{"formula": "calcium iron aluminum oxide Ca2FeAlO5", "sg": "Ima2, no. 46", "xc": "r2SCAN", "total spin moment [μB/formula unit]": 0.00}
{"formula": "TiAg2 intermetallic", "sg": "Cmmm, no. 65", "xc": "rVV10", "remark": "another spin order may be lower", "magnetic moment [μB per formula unit]": 1.40}
{"formula": "yttrium cobalt phosphide YCo2P2", "sg": "I4/mmm, no. 139", "xc": "r2SCAN", "remark": "other calculations of this phase find no net moment", "total spin moment [μB per formula unit]": 1.61}
{"formula": "Fe5NiGa2", "sg": "I4/mmm", "xc": "vdW-DF-cx", "remark": "another spin order may be lower", "total spin moment per formula unit [μB]": 11.89}